DFT results

Crystal & Symmetry & Method & Result \\
\hline
monoclinic Mg$_{3}$AgSb$_{3}$ & P2$_{1}$/m & r²SCAN+rVV10 & unit-cell volume (Z = 2) 359.7 Å³; volume per atom 25.69 Å³ \\
triclinic Y$_{5}$GaS$_{9}$ & P-1 & r²SCAN+rVV10 & unit-cell volume (30 atoms) 758.4 Å³ \\
hexagonal W$_{3}$N & P6$_{3}$22 & MS-B86bl & unit-cell volume (8 atoms) 105.5 Å³ \\
hexagonal In$_{2}$MoS$_{2}$ & P6$_{3}$/mmc & vdW-DF-cx & unit-cell volume (10 atoms) 211.6 Å³ \\
orthorhombic NaBF$_{4}$ & - & DFT-PBEsol & unit-cell volume 288.9 Å³; number of formula units Z 4; volume per atom 12.04 Å³ \\
monoclinic KOsOBr$_{4}$ & C2/m & r²SCAN+D3(BJ) & unit-cell volume (14 atoms) 352.9 Å³ \\
orthorhombic KGdHfO$_{4}$ & Cmcm & DFT-r2SCAN & unit-cell volume (28 atoms) 412.2 Å³ \\
orthorhombic PdAu & Pmma & MACE-MPA-0 (machine-learned potential) & unit-cell volume 67.51 Å³; number of formula units Z 2 \\